First-principles data

* SrPtSi3 (I4mm): DFT-r2SCAN unit cell volume 185.2 Å³, number of atoms in the cell 10
* InAu3Sn (Pmmn): DFT-r2SCAN unit cell volume (10 atoms) 212.4 Å³, volume per atom 21.24 Å³
* CaZnV2O6 (P-1): r²SCAN+U unit cell volume 268.2 Å³, number of atoms in the cell 20
* SrPbSi (strontium lead silicide) (Pnma): DFT-r2SCAN unit cell volume 345.8 Å³, number of atoms in the cell 12